Simulation summary

GeTeSe in Pmm2 by r2SCAN+rVV10 -> calculated electronic band gap of a single layer 0.00 eV
Hg2Sb3I in C2/c by r2SCAN+rVV10 -> principal EFG component Vzz at the I site -10.5 ×10²¹ V/m², EFG asymmetry (I) 0.24, magnitude of the I quadrupole coupling constant 174 MHz, highest nuclear quadrupole resonance frequency of iodine 51.6 MHz
Ag2BGaSe4 in I-4 by hybrid DFT (HSE06) -> magnetization M 0.0 μ_B/atom
AgAlSTe in I2_12_12_1 by hybrid DFT (HSE06) -> calculated lowest direct bandgap 2.050 eV, hole effective mass (harmonic mean over directions) 0.508 m₀